Al3B2As4Sb (space group R3m) by PBEsol+D3(BJ)-ATM => density of states within about 0.2 eV of the Fermi energy 0.120 states/eV per atom
Sc$_{6}$FeSe$_{2}$ (scandium iron selenide) (space group P-62m) by DFT-LDA => density of states within about 0.2 eV of the Fermi energy 1.098 states/eV per atom
Cr$_{2}$Fe intermetallic (space group Cmcm) by DFT (PBEsol) => density of states within about 0.2 eV of the Fermi energy 1.279 states/eV per atom, spin polarization near the Fermi level 36.37 %, shear modulus (VRH average) 100.8 GPa, E$_{VRH}$ 266.4 GPa, maximum site-projected spin moment 1.419 Bohr magnetons, Voigt-Reuss-Hill Poisson ratio ν$_{VRH}$ 0.322
delta′-NbN (space group P63/mmc), +1.12% shear strain between [0001] and [1-100] by BLYP => density of states within about 0.2 eV of the Fermi energy 0.220 states/eV per atom, avg. Fermi velocity v$_{F}$ 4.100 10⁵ m/s, E(ε) − E(0) 0.735 meV/atom, shear component of the stress tensor 1.891 GPa
ordered YP$_{0.25}$As$_{0.25}$Sb$_{0.5}$ (space group P2/m), on the lattice of Sc4PAsSb2 by DFT (r2SCAN) => density of states within about 0.2 eV of the Fermi energy 0.136 states/eV per atom
MoRuAg intermetallic (space group I4mm) by HSE12s => density of states within about 0.2 eV of the Fermi energy 0.586 states/eV per atom, avg. Fermi velocity v$_{F}$ 5.209 10⁵ m/s, shear modulus (VRH average) 80.02 GPa, E$_{VRH}$ 206.2 GPa, C$_{11}$ 295.4 GPa, C$_{12}$ 98.23 GPa
UHg2 (space group P6/mmm), +3.6% biaxial strain in the (0001) plane by DFT (r2SCAN) => density of states within about 0.2 eV of the Fermi energy 0.652 states/eV per atom, avg. Fermi velocity v$_{F}$ 3.642 10⁵ m/s, spin polarization near the Fermi level 41.46 %, maximum site-projected spin moment 3.178 Bohr magnetons, E(ε) − E(0) 27.21 meV/atom, mean in-plane stress σ$_{∥}$ (positive = tensile) 4.918 GPa
Ti$_{2}$TaFe intermetallic (space group P4/mmm), (110) surface, 12.6 Å film by DFT (r2SCAN) => density of states within about 0.2 eV of the Fermi energy 0.737 states/eV per atom
Ti$_{2}$CoAl$_{4}$ intermetallic (space group Cm) by HSE12s => density of states within about 0.2 eV of the Fermi energy 0.374 states/eV per atom
LuCu$_{4}$ intermetallic (space group I4/m), on the lattice of LuAg4 by HSE03 => density of states within about 0.2 eV of the Fermi energy 0.313 states/eV per atom
W (space group Pm-3n) by DFT (r2SCAN) (remark: doubtful) => density of states within about 0.2 eV of the Fermi energy 0.285 states/eV per atom
SrMg$_{2}$Zn$_{2}$ intermetallic (space group I4/mmm) by MS-B86bl => density of states within about 0.2 eV of the Fermi energy 0.599 states/eV per atom
TiPd7 (space group Fm-3m) by DFT (PBEsol) => density of states within about 0.2 eV of the Fermi energy 1.108 states/eV per atom, shear modulus (VRH average) 73.38 GPa, E$_{VRH}$ 196.6 GPa, C$_{11}$ 260.5 GPa, C$_{12}$ 176.7 GPa, C$_{44}$ 106.8 GPa
LaHfAs$_{2}$ (lanthanum hafnium arsenide) (space group R-3m) by DFT (PBEsol) => density of states within about 0.2 eV of the Fermi energy 0.399 states/eV per atom, avg. Fermi velocity v$_{F}$ 6.064 10⁵ m/s, shear modulus (VRH average) 56.07 GPa, E$_{VRH}$ 141.7 GPa, C$_{11}$ 167.0 GPa, C$_{12}$ 49.51 GPa
NiTa7 (space group P4/mmm) by r2SCAN+rVV10 => density of states within about 0.2 eV of the Fermi energy 0.664 states/eV per atom
RbPrSe2 (space group R-3m) by PBEsol+SOC => density of states within about 0.2 eV of the Fermi energy 2.123 states/eV per atom, maximum site-projected spin moment 1.892 Bohr magnetons, maximum absolute local orbital moment 1.867 Bohr magnetons
LuCoIrGe₂ (space group I4̄m2) by DFT (r2SCAN) => density of states within about 0.2 eV of the Fermi energy 0.357 states/eV per atom
TaSn$_{2}$ intermetallic (space group I4/mcm), (101) surface, 10.8 Å film by hybrid DFT (HSE06) => density of states within about 0.2 eV of the Fermi energy 0.417 states/eV per atom
IrAg$_{2}$CuAl$_{4}$ intermetallic (space group P3m1), +1.6% uniaxial strain along [11-20] by hybrid DFT (HSE06) => density of states within about 0.2 eV of the Fermi energy 0.197 states/eV per atom, E(ε) − E(0) 1.936 meV/atom, σ (uniaxial, tension positive) 2.199 GPa
IrCuZnGa intermetallic (space group I-4m2) by optPBE-vdW => density of states within about 0.2 eV of the Fermi energy 0.331 states/eV per atom, avg. Fermi velocity v$_{F}$ 7.000 10⁵ m/s
Nb$_{3}$S$_{2}$ (niobium sulfide) (space group I4/mmm) by optB88-vdW => density of states within about 0.2 eV of the Fermi energy 0.466 states/eV per atom
W$_{2}$Nb intermetallic (space group Cmmm) by DFT (PBEsol) => density of states within about 0.2 eV of the Fermi energy 0.439 states/eV per atom, Drude plasma energy ħω_p averaged over directions 7.528 eV, directionally averaged resistivity–mean free path product 8.088 10⁻¹⁶ Ω m²
TaRh4Al5 (space group P4/mmm) by hybrid DFT (HSE06) => density of states within about 0.2 eV of the Fermi energy 0.222 states/eV per atom
Pt$_{2}$Au intermetallic (space group Fd-3m), on the lattice of Pt2Cu by r2SCAN+SOC => density of states within about 0.2 eV of the Fermi energy 0.528 states/eV per atom